First-principles data

Q: What does HSE06 give for LaLiS2 (space group #164)?
A: The cell volume (Z = 1) is 95.30 Å³.